With PBEsol, we obtain for TaNbAg₂ (P4/mmm) (remark: doubtful) an e-ph resistivity at 300 K (I ∥ c) of 29.75 μΩ·cm and an electron-phonon coupling constant λ of 0.660. With PBEsol, we obtain for bcc Ta (+1.5% biaxial strain parallel to (001)) an e-ph resistivity at 300 K (I ∥ c) of 12.76 μΩ·cm and an electronic mean free path ℓ at 300 K of 3.505 nm. In experiments on unstrained Ta (Im-3m), the resistivity is 13 μΩ cm (293 K). Calculations on CaAl2Ga2 (P-3m1) with PBEsol (remark: doubtful) yield an e-ph resistivity at 300 K (I ∥ c) of 40.94 μΩ·cm.